DFT results

Task: estimate the r²SCAN result for G-phase Sc6Ni16Si7.
Answer: width of the photon-energy interval showing hyperbolic behaviour 0.00 eV, C* (CIE L*C*h) 4, L* 77, a* 2, b* component in CIE L*a*b* color space 3 and smallest principal value of ħω_p 2.78 eV